Calculations on K4Li2TiGe4O13 (P4nc) with DFT (r2SCAN) yield an energy separation between the two highest valence bands of 0.00 eV. With DFT (r2SCAN), we obtain for YRbF4 (Cmcm, no. 63) an energy separation between the two highest valence bands of 0.00 eV. With DFT (r2SCAN), we obtain for BiMgO5P (P2_1/c, no. 14) an energy separation between the two highest valence bands of 0.00 eV. Calculations on InTlP2S7 (C2, no. 5) with r2SCAN+rVV10 yield an energy separation between the two highest valence bands of 0.16 eV.